Calculated properties

Ge₃Sb₂O₉ [P6₃/m, #176] / r2SCAN+rVV10 / frequency-pressure slope of the highest phonon mode: 5.1 cm-1/GPa / mode Grüneisen parameter γ of the highest optical phonon: 0.24 / minimum mode Grüneisen parameter for frequencies at or above 50 cm-1: -1.7 / bulk modulus B: 44 GPa
SrAs₂O₄ [C2/m, #12] / r2SCAN+rVV10 / bandgap pressure coefficient αP: -79.0 meV/GPa / theoretical slope of Eg versus the natural logarithm of volume: 1.81 eV / theoretical rate of change of the minimum vertical gap with the natural logarithm of volume: 1.24 eV / bulk modulus (K): 22.9 GPa
Ti₂Pd₃ [Cmcm, #63] / PBEsol+DMFT at 600 K with a fixed double counting / magnetic-ion contribution to the states at the poorer edge of the DMFT gap (0 if there is no gap or a wide band sets it): 0.00 %
Ir₃Si(001)/BiGaO₃(001) junction / r2SCAN+rVV10 (remark: this method failed a lab check: work of separation) / interfacial work of separation: 1.86 J m⁻²